Simulation summary

Task: estimate the DFT-r2SCAN result for RuCrV2 in P4/mmm, No. 123.
Answer: ε2^inter(3 eV) 30 and ε2^inter(5 eV) 11

Q: What does r²SCAN+rVV10 give for BaAgN in C2/m?
A: The ε2^inter(0.5 eV) is 35, the ε2^inter(0.75 eV) is 21, the ε2^inter(1 eV) is 17, the ε2^inter(1.25 eV) is 11, the ε2^inter(1.5 eV) is 8.8 and the ε2^inter(2 eV) is 10.

Task: estimate the DFT-r2SCAN result for Mo3B in Cmcm.
Answer: ε2^inter(3 eV) 25 and ε2^inter(5 eV) 14

Q: What does DFT-r2SCAN give for Pa in I4/mmm?
A: The ε2^inter(0.5 eV) is 95, the ε2^inter(0.75 eV) is 65, the ε2^inter(1 eV) is 76, the ε2^inter(1.25 eV) is 61, the ε2^inter(1.5 eV) is 47 and the ε2^inter(2 eV) is 27.